Computed values

When As10Se76S14 glass is calculated with r2SCAN+rVV10 (remark: a learned potential made the glass), the harmonic specific heat at 500 K is 0.339 J g⁻¹ K⁻¹ and the harmonic specific heat at 600 K is 0.341 J g⁻¹ K⁻¹.

When Ge47S30Te23 glass is calculated with r2SCAN+rVV10 (remark: a learned potential made the glass), the harmonic specific heat at 500 K is 0.333 J g⁻¹ K⁻¹ and the harmonic specific heat at 600 K is 0.335 J g⁻¹ K⁻¹.

When C60B30H10 glass (mass density 1.807 g cm⁻³) is calculated with r2SCAN+rVV10 (remark: a learned potential made the glass), the harmonic specific heat at 500 K is 1.51 J g⁻¹ K⁻¹ and the harmonic specific heat at 600 K is 1.69 J g⁻¹ K⁻¹.

When amorphous Si62B22C10N6 at 2.080 g/cm³ is calculated with r2SCAN+rVV10 (remark: a learned potential made the glass), the harmonic specific heat at 100 K is 0.282 J g⁻¹ K⁻¹, the harmonic specific heat at 150 K is 0.466 J g⁻¹ K⁻¹, the harmonic specific heat at 200 K is 0.612 J g⁻¹ K⁻¹, the harmonic specific heat at 250 K is 0.721 J g⁻¹ K⁻¹, the harmonic specific heat at 300 K is 0.804 J g⁻¹ K⁻¹ and the harmonic specific heat at 400 K is 0.914 J g⁻¹ K⁻¹.

When amorphous Co61B20P19 is calculated with r2SCAN (remark: a learned potential made the glass), the harmonic specific heat at 500 K is 0.527 J g⁻¹ K⁻¹ and the harmonic specific heat at 600 K is 0.538 J g⁻¹ K⁻¹.

When 40.8In2O3–35.2SiO2–23.9MgO glass (mol%) is calculated with r2SCAN+rVV10 (remark: a learned potential made the glass), the harmonic specific heat at 100 K is 0.187 J g⁻¹ K⁻¹, the harmonic specific heat at 150 K is 0.280 J g⁻¹ K⁻¹, the harmonic specific heat at 200 K is 0.353 J g⁻¹ K⁻¹, the harmonic specific heat at 250 K is 0.409 J g⁻¹ K⁻¹, the harmonic specific heat at 300 K is 0.451 J g⁻¹ K⁻¹ and the harmonic specific heat at 400 K is 0.507 J g⁻¹ K⁻¹.

We ran r2SCAN on amorphous Fe45B29W14Mn12 (remark: a learned potential made the glass) and found that its harmonic specific heat at 500 K is 0.380 J g⁻¹ K⁻¹ and its harmonic specific heat at 600 K is 0.388 J g⁻¹ K⁻¹.

We ran r2SCAN+rVV10 on 75SiO2–16.9Al2O3–8.1B2O3 glass (mol%) (remark: a learned potential made the glass) and found that its harmonic specific heat at 100 K is 0.270 J g⁻¹ K⁻¹, its harmonic specific heat at 150 K is 0.426 J g⁻¹ K⁻¹, its harmonic specific heat at 200 K is 0.558 J g⁻¹ K⁻¹, its harmonic specific heat at 250 K is 0.670 J g⁻¹ K⁻¹, its harmonic specific heat at 300 K is 0.763 J g⁻¹ K⁻¹ and its harmonic specific heat at 400 K is 0.906 J g⁻¹ K⁻¹.

We ran r2SCAN on Ni57Zr35Si8 glass (remark: a learned potential made the glass) and found that its harmonic specific heat at 100 K is 0.227 J g⁻¹ K⁻¹, its harmonic specific heat at 150 K is 0.289 J g⁻¹ K⁻¹, its harmonic specific heat at 200 K is 0.319 J g⁻¹ K⁻¹, its harmonic specific heat at 250 K is 0.335 J g⁻¹ K⁻¹, its harmonic specific heat at 300 K is 0.345 J g⁻¹ K⁻¹ and its harmonic specific heat at 400 K is 0.355 J g⁻¹ K⁻¹.

When 75HfO2-25TiO2 glass (mol%) is calculated with r2SCAN+rVV10 (remark: a learned potential made the glass), the harmonic specific heat at 500 K is 0.374 J g⁻¹ K⁻¹ and the harmonic specific heat at 600 K is 0.387 J g⁻¹ K⁻¹.

When Fe72Zr13P9Co6 glass is calculated with r2SCAN (remark: a learned potential made the glass), the harmonic specific heat at 500 K is 0.412 J g⁻¹ K⁻¹ and the harmonic specific heat at 600 K is 0.416 J g⁻¹ K⁻¹.

When a-HfLaZrAlON (17.6 at.% Hf, 7.6 at.% La, 6.1 at.% Zr, 4.7 at.% Al, 60.1 at.% O and 3.8 at.% N) is calculated with r2SCAN+rVV10 (remark: a learned potential made the glass), the harmonic specific heat at 500 K is 0.378 J g⁻¹ K⁻¹ and the harmonic specific heat at 600 K is 0.391 J g⁻¹ K⁻¹.